Within r2SCAN, Co3 Fe4 (space group R-3m) is found to have a colour CIELAB (L*) of 76, a colour CIELAB (a*) of -1, a colour CIELAB (b*) of 0.00 and a colour CIELAB (C*) of 1.
B2 Ni8 Pt1 Si4 (space group I-42m) was studied in r2SCAN, where its colour CIELAB (L*) equals 76, its colour CIELAB (a*) equals 0.00, its colour CIELAB (b*) equals 3 and its colour CIELAB (C*) equals 3.
Within r2SCAN, C2 Ga1 Sn1 Ti4 (space group P-6m2) is found to have a colour CIELAB (L*) of 76, a colour CIELAB (a*) of 1, a colour CIELAB (b*) of 6 and a colour CIELAB (C*) of 6.
Al3 Cu2 Hf3 Rh1 (space group P-62m) was studied in r2SCAN, where its colour CIELAB (L*) equals 75, its colour CIELAB (a*) equals 2, its colour CIELAB (b*) equals 4 and its colour CIELAB (C*) equals 4.
CaPt2Al2 (space group I4/mmm) was studied in r2SCAN, where its colour CIELAB (L*) equals 88, its colour CIELAB (a*) equals -4, its colour CIELAB (b*) equals 14 and its colour CIELAB (C*) equals 14.
Within r2SCAN, Al1 Au1 Bi1 (space group P4/nmm) is found to have a colour CIELAB (L*) of 85, a colour CIELAB (a*) of 4, a colour CIELAB (b*) of -2 and a colour CIELAB (C*) of 5.
Within r2SCAN, Ga1 Nb2 Zr1 (space group Cmcm) is found to have a colour CIELAB (L*) of 80, a colour CIELAB (a*) of -1, a colour CIELAB (b*) of 7 and a colour CIELAB (C*) of 7.
Within r2SCAN, Ge2 Pd3 (space group Cmcm) is found to have a colour CIELAB (L*) of 80, a colour CIELAB (a*) of 0.00, a colour CIELAB (b*) of 4 and a colour CIELAB (C*) of 4.
La2MgAu4Ga3 (space group P-4m2) was studied in r2SCAN, where its colour CIELAB (L*) equals 80, its colour CIELAB (a*) equals -4, its colour CIELAB (b*) equals 14 and its colour CIELAB (C*) equals 14.
Within r²SCAN+rVV10, Ga1 Sb1 Y2 (space group Cmcm) is found to have a colour CIELAB (L*) of 71, a colour CIELAB (a*) of -2, a colour CIELAB (b*) of 3 and a colour CIELAB (C*) of 3.
Mg1 Nb1 Rh2 (space group I4/mmm) was studied in r2SCAN, where its colour CIELAB (L*) equals 77, its colour CIELAB (a*) equals 3, its colour CIELAB (b*) equals -2 and its colour CIELAB (C*) equals 4.
Pd1 S3 Sr1 Zr1 (space group P2<sub>1</sub>/m) was studied in r2SCAN, where its colour CIELAB (L*) equals 61, its colour CIELAB (a*) equals -2, its colour CIELAB (b*) equals -2 and its colour CIELAB (C*) equals 3.